Calculated properties

| formula | space group | theory | electron effective mass m_n* (density of states) [mₑ] | effective density of states in the conduction band at room temperature [cm⁻³] | CB1–CB2 separation [eV] | m_h* [mₑ] | density of states effective mass of holes [mₑ] | valence-band effective DOS at room temperature [cm⁻³] |
|---|---|---|---|---|---|---|---|---|
| AgHgSe | C2/m | r2SCAN+rVV10 | 0.55 | 1e+19 | 0.10 | 0.52 | 1.1 | 3e+19 |
| NaCaLaH6 | P3 | DFT-r2SCAN | 2.6 | 1e+20 | 0.46 | 2.1 | 6.2 | 3.9e+20 |